First-principles data

| Formula | Symmetry | Functional | Distance to the convex hull [meV/atom] | Cohesive energy [eV per atom] | N(EF) [per eV per atom] | Sommerfeld parameter γ from the bare DOS at EF [mJ/(mol K²)] | Crystal density [g/cc] |
|---|---|---|---|---|---|---|---|
| La8RuAg2C | P-1, No. 2 | r²SCAN | 53 | 4.45 | 0.88 | 25.0 | 6.46 |